| formula | space group | theory | result |
|---|---|---|---|
| BaCaPdGa | R3m, No. 160 | r2SCAN+rVV10 | site moments (Pd) 0.07 μB; site moments (Ga) 0.05 μB |
| Pd8SnP2 | C2/m, No. 12 | r²SCAN | unscreened plasma energy of free electrons 4.05 eV; least unscreened plasma energy over polarisations 3.55 eV; lowest plasmon 17.35 eV; plasmonic quality −ε1/ε2 at 633 nm 0.24; sunlight absorbed by an opaque piece 40 %; daylight through a 10 nm film 29 % |
| RuCo4Ni5 | P3m1, No. 156 | PBEsol | magnetic moment 0.9 μB per atom |
| RbTl2InBr4 | P2/m | r2SCAN+rVV10 | quadrupole coupling size (In) 5.05 MHz; highest NQR line (In) 0.825 MHz |